Crystal & Symmetry & Functional & Result \\
\hline
trigonal Ca$_9$Sn$_3$O$_2$ & P$\bar{3}$m1, #164 & r²SCAN & unit cell volume (14 atoms) 348.9 Å³ \\
tetragonal ordered Hf$_2$Al$_{0.5}$Ga$_{0.5}$ & P4/mcc, #124 & GGA-PBE & unit cell volume 242.9 Å³; number of atoms in the cell 12 \\
L12 PtFe3 & Pm-3m & mBEEF & unit cell volume (4 atoms) 51.36 Å³ \\
trigonal PdNi$_5$ & P$\bar{3}$m1, #164 & MEAM (force field) & unit cell volume 70.57 Å³; number of atoms in the cell 6; volume per atom 11.76 Å³ \\
triclinic HgSbS$_3$ & P$\bar{1}$, #2 & r2SCAN+rVV10 & unit cell volume 244.0 Å³; number of formula units Z 2 \\
tetragonal Ir$_2$PdGa$_3$ & P4/mmm, #123 & HSE & unit cell volume (6 atoms) 84.57 Å³ \\
monoclinic In$_5$AlGa$_2$PAs$_7$ & Pm, #6 & r²SCAN & unit cell volume (16 atoms) 414.5 Å³ \\
hexagonal ordered ScSb$_{0.5}$P$_{0.5}$ & P6$_3$/mmc, #194 & r²SCAN & unit cell volume 176.1 Å³; number of atoms in the cell 8 \\
rhombohedral V$_3$FeO$_6$ & R3, #146 & r²SCAN & unit cell volume (hexagonal axes) 299.3 Å³; number of atoms in the cell 30 \\
monoclinic In$_2$GaBN$_4$ & Cm, #8 & PET-OMat-S (machine-learned potential) & unit cell volume 193.9 Å³; number of formula units Z 2 \\
tetragonal InSn & I$\bar{4}$m2, #119 & MACE-MPA-0 (machine-learned potential) & unit cell volume (Z = 2) 112.1 Å³; volume per atom 28.02 Å³ \\
MoIr5 & Cmmm & HSE & unit cell volume 169.8 Å³; number of formula units Z 2; volume per atom 14.15 Å³ \\